| crystal | space group | method | remark | κ_lat anisotropy (most conductive over least conductive direction) at room temperature calculated with r2SCAN+U | r2SCAN+U phonon thermal conductivity at room temperature in the direction of poorest heat conduction [W/m-K] | average lattice thermal conductivity at room temperature from the Boltzmann transport equation with r2SCAN+U [W/m-K] |
|---|---|---|---|---|---|---|
| Ca₂CuO₃ (calcium copper oxide) | Immm, #71 | Boltzmann equation in r2SCAN+U | without scattering by spins | 1.3 | 8.74 | 9.71 |